First-principles data

monoclinic Bi$_{2}$NiRhO$_{6}$ (P2$_{1}$/c) by r2SCAN+U -> Fermi-level density of states g(E$_{F}$) in the presence of SOC 0.27 per eV per atom
monoclinic Ag$_{2}$HgGeTeSe$_{3}$ (Cm) by r2SCAN+rVV10 -> Fermi-level density of states g(E$_{F}$) in the presence of SOC 0.00 per eV per atom
monoclinic Cs$_{3}$Np$_{2}$ZrSe$_{6}$ (C2/m) by r2SCAN+rVV10 -> Fermi-level density of states g(E$_{F}$) in the presence of SOC 0.33 per eV per atom
monoclinic Ba$_{8}$RhAgAu$_{2}$ (P2/m) by r2SCAN -> Fermi-level density of states g(E$_{F}$) in the presence of SOC 0.63 per eV per atom